DFT results

HgCd₇S₆Se₂ (Cm) by DFT-LDA => volume of the conventional unit cell 807.0 Å³, number of formula units Z 2
Mg₂LaPt (Cmcm) by r2SCAN meta-GGA => unit cell volume 375.4 Å³, number of formula units Z 4, volume per atom 23.46 Å³
CaZnP (C2/m) by HSE12s => cell volume V 258.5 Å³, number of atoms in the cell 12
C₁₇H₁₀FN₃O₂ (P1̄) by r²SCAN+rVV10 => cell volume V (66 atoms) 628.3 Å³, volume per atom 9.520 Å³
GaP (R3̄m) by GFN1-xTB (tight binding) => cell volume (hexagonal axes, 12 atoms) 282.7 Å³
In₂PBr (Pmn2₁) by PBEsol+D3(BJ) => unit-cell volume (Z = 2) 202.8 Å³
MgZn₃SnO₆ (R3m) by GGA-PBE => volume of the unit cell (hexagonal axes, 33 atoms) 406.4 Å³, volume per atom 12.31 Å³
Ca₄Zn₂SbAsBi₂ (Cm) by r²SCAN+D3(BJ)-ATM => cell volume 540.7 Å³, number of formula units Z 2